DFT results

[r²SCAN] Nb2C [Pnma]: electron phonon coupling lambda = 0.17, three lowest branches share of lambda = 20 %, superconducting temperature = 0.00 K, superconducting temperature anisotropic = 0.00 K, Sommerfeld coefficient with phonon enhancement = 1.6 mJ/(K² mol of formula units), states of both spins at Fermi level = 0.20 per eV per atom [measured: NbC0.5 (alloy, orthorhombic): Sommerfeld coefficient = 0.839 mJ/(mol K²)]